Simulation summary

We ran r²SCAN+rVV10 on an orthorhombic Cu2GeTe3(010)/tetragonal InGaSb2(001) [zincblende (100)] stack and found that its shortest distance across is 2.58 Å and its interface dipole is 0.37 eV.